compound & space group & case & functional & remark & result \\
\hline
TiCo2Ga & Fm-3m & +3% biaxial strain in the (001) plane & WC & - & average DOS within approximately ±0.2 eV of the Fermi level 0.552 states/eV per atom; ⟨v$_F$⟩ 2.408 10⁵ m/s; spin polarization around the Fermi energy 48.53 %; maximum local spin moment 0.552 Bohr magnetons \\
Ru2ZrN & Cmmm & - & HSE06 hybrid DFT & - & average DOS within approximately ±0.2 eV of the Fermi level 0.486 states/eV per atom \\
ZrRuAl & No. 63 & - & r2SCAN meta-GGA & - & average DOS within approximately ±0.2 eV of the Fermi level 0.536 states/eV per atom; orientationally averaged unscreened plasma frequency 4.782 eV; bulk resistivity × MFP, directional mean 12.06 10⁻¹⁶ Ω m² \\
HfAgGe2 & P4/nmm & - & DFT-LDA & - & average DOS within approximately ±0.2 eV of the Fermi level 0.385 states/eV per atom \\
SrMg2Hg2 & I4/mmm & +2.4% biaxial strain in the (100) plane, other dimensions held & DFT (PBEsol) & - & average DOS within approximately ±0.2 eV of the Fermi level 0.560 states/eV per atom; E$_{strained}$ − E$_{unstrained}$ 8.236 meV per atom; mean biaxial stress (tension positive) 1.989 GPa \\
GeSc2Se2Te2 & R-3m & - & DFT (PBEsol) & - & average DOS within approximately ±0.2 eV of the Fermi level 0.823 states/eV per atom \\
Co$_2$Ga$_2$Ge & No. 164 & - & HSE06 hybrid DFT & - & average DOS within approximately ±0.2 eV of the Fermi level 0.431 states/eV per atom; isotropic shear modulus μ (Hill approximation) 80.26 GPa; isotropic Young's modulus in the Voigt–Reuss–Hill (VRH) scheme 207.8 GPa; C$_{11}$ 271.8 GPa; C$_{12}$ 128.2 GPa; C$_{13}$ 102.1 GPa \\
Hf$_2$NbTl & No. 63 & - & DFT (PBEsol) & - & average DOS within approximately ±0.2 eV of the Fermi level 0.892 states/eV per atom; isotropic shear modulus μ (Hill approximation) 46.82 GPa; isotropic Young's modulus in the Voigt–Reuss–Hill (VRH) scheme 124.9 GPa; Hill-averaged Poisson ratio 0.334; longitudinal sound speed in the polycrystalline material 3.739 km/s; isotropic aggregate V$_S$ 1.868 km/s \\
FeCoPtNi & Pmmm & +1% biaxial strain in the (001) plane, other dimensions held & DFT (PBEsol) & - & average DOS within approximately ±0.2 eV of the Fermi level 0.770 states/eV per atom; spin polarization around the Fermi energy -44.87 %; maximum local spin moment 2.874 Bohr magnetons; mean biaxial stress (tension positive) 4.945 GPa \\
Ga$_2$GeN & No. 194 & at 3 GPa & LDA (VWN) & - & average DOS within approximately ±0.2 eV of the Fermi level 0.349 states/eV per atom \\
La$_2$B & No. 166 & - & HSE06 hybrid DFT & - & average DOS within approximately ±0.2 eV of the Fermi level 0.807 states/eV per atom; ⟨v$_F$⟩ 3.472 10⁵ m/s \\
NbAuGa & P63/mmc & - & HISS & - & average DOS within approximately ±0.2 eV of the Fermi level 0.383 states/eV per atom \\
CaZr$_4$Zn$_5$ & No. 123 & (110)-oriented surface, 9.5 Å film & r2SCAN+SOC & - & average DOS within approximately ±0.2 eV of the Fermi level 0.753 states/eV per atom \\
AgSn$_4$ & No. 68 & - & DFT-LDA & doubtful & average DOS within approximately ±0.2 eV of the Fermi level 0.473 states/eV per atom \\
TaRh$_2$ & No. 65 & +0.8% biaxial strain in the (001) plane & DFT (PBEsol) & - & average DOS within approximately ±0.2 eV of the Fermi level 0.482 states/eV per atom; E$_{strained}$ − E$_{unstrained}$ 2.199 meV per atom; mean biaxial stress (tension positive) 3.059 GPa \\
ScPt$_2$Zn & No. 139 & -2.25% uniaxial strain along [100] & DFT (PBEsol) & - & average DOS within approximately ±0.2 eV of the Fermi level 0.297 states/eV per atom; ⟨v$_F$⟩ 7.293 10⁵ m/s; E$_{strained}$ − E$_{unstrained}$ 3.289 meV per atom; longitudinal stress in uniaxial tension (+) or compression (−) -2.760 GPa \\